HSE06 with spin–orbit coupling run on tetragonal indium(III) telluride (#109) finished: undoped conductivity over relaxation time (900 K) = 0.00020 ×10¹⁸ per Ω m s
r2SCAN+rVV10 run on orthorhombic CsLaBeSe3 (#63) finished: electron mass (along a) = 0.41 m_e, electron mass (along b) = 1.2 m_e, electron mass (along c) = 1.3 m_e